[r2SCAN meta-GGA] Pb2Pd3Te in Cmcm, No. 63: unit cell volume = 526.6 Å³, number of atoms in the cell = 24
[HSE06 hybrid DFT] AsSc3Se2 in C2/m, No. 12: unit-cell volume = 243.1 Å³, number of formula units Z = 2
[DFT (PBEsol)] CdZnPb2As4 in I-4: cell volume (16 atoms) = 446.4 Å³
[r²SCAN+U] cubic lead manganite: conventional cell volume = 57.15 Å³, number of formula units Z = 1
[DFT-LDA] Y2Cu2GeSn in P-6m2: conventional cell volume = 115.2 Å³, number of formula units Z = 1
[r²SCAN+U] Li4FeWTe2O12 in P1: volume of the conventional unit cell = 201.6 Å³, number of atoms in the cell = 20
[EAM (force field)] Co7W in Fm-3m, No. 225: unit cell volume = 379.8 Å³, number of formula units Z = 4
[PET-OMat-S (machine-learned potential)] Br12MoRb2W in R-3m, No. 166: cell volume V (hexagonal axes) = 1743 Å³, number of atoms in the cell = 48
[r²SCAN+U] Cu4Mg3MoO8 in R-3m: conventional cell volume (hexagonal axes, 48 atoms) = 555.8 Å³, volume per atom = 11.58 Å³
[r2SCAN meta-GGA] K5Nb(CN)8 in I-4: unit cell volume = 769.1 Å³, number of formula units Z = 2, volume per atom = 17.48 Å³
[PET-OMat-S+D3(BJ) (machine-learned potential)] PtS4Sn in P2/m, No. 10: conventional cell volume (Z = 1) = 119.1 Å³
[r2SCAN meta-GGA] NO3Sc4 in Pm-3m, No. 221: volume of the conventional unit cell (8 atoms) = 88.35 Å³
[DFT (PBEsol)] Lu7Ni2Te2 in Imm2, No. 44: unit cell volume (22 atoms) = 516.8 Å³, volume per atom = 23.49 Å³
[SevenNet-0+D3(BJ) (machine-learned potential)] Cd4PbS3Te2 in R3m, No. 160: cell volume (hexagonal axes) = 919.3 Å³, number of atoms in the cell = 30
[r²SCAN+U] CrMnNbO6 in P4_2nm, No. 102: unit cell volume = 185.9 Å³, number of atoms in the cell = 18
[HISS] CdCu4Li5 in Cmmm, No. 65: unit cell volume (Z = 2) = 299.8 Å³
[r2SCAN meta-GGA] AsPV6 in F4_132, No. 210: conventional cell volume = 805.8 Å³, number of formula units Z = 8, volume per atom = 12.59 Å³
[HSE06 hybrid DFT] As6Ba3HfZr2 in C2/m, No. 12: volume of the conventional unit cell (24 atoms) = 640.6 Å³, volume per atom = 26.69 Å³
[r2SCAN meta-GGA] LaPd2Ti4 in R-3m, No. 166: unit cell volume (hexagonal axes, 21 atoms) = 420.4 Å³, volume per atom = 20.02 Å³
[DFT (PBEsol)] Al4N5Y in R-3m, No. 166: cell volume V (hexagonal axes) = 283.7 Å³, number of formula units Z = 3
[r²SCAN+rVV10] BiHInRb in P3m1, No. 156: conventional cell volume (Z = 1) = 121.0 Å³
[LAK] Ta2Cu2Si2AsP in P4mm: volume of the conventional unit cell (8 atoms) = 118.9 Å³
[r2SCAN meta-GGA] Ga2AlP2As in P3m1: conventional cell volume = 126.9 Å³, number of atoms in the cell = 6
[r²SCAN+rVV10] BiNb2O8Y in P2, No. 3: volume of the unit cell (Z = 1) = 150.8 Å³
[SCAN+rVV10] Ag2BaInSn in I-4m2, No. 119: unit cell volume = 261.7 Å³, number of atoms in the cell = 10
[PET-OMAD-S (machine-learned potential)] Ag2SSiTe3Zn in Cm, No. 8: cell volume = 426.5 Å³, number of formula units Z = 2
[PET-OMat-S (machine-learned potential)] CrCoNi3 in Cm: cell volume = 108.2 Å³, number of atoms in the cell = 10
[PBE+D3(BJ)] ReS2Se2Ti in Pm, No. 6: unit cell volume = 226.8 Å³, number of atoms in the cell = 12
[r2SCAN meta-GGA] B4MgMo in Immm, No. 71: cell volume V = 105.8 Å³, number of formula units Z = 2
[r2SCAN meta-GGA] CoIrMo2Ru2Si6 in Fmm2, No. 42: unit-cell volume (48 atoms) = 726.3 Å³
[r2SCAN meta-GGA] AcAlO3 in Pm-3m, No. 221: unit cell volume = 57.55 Å³, number of formula units Z = 1
[r²SCAN+rVV10] I6In2Pb in R3, No. 146: cell volume (hexagonal axes) = 1101 Å³, number of formula units Z = 3, volume per atom = 40.77 Å³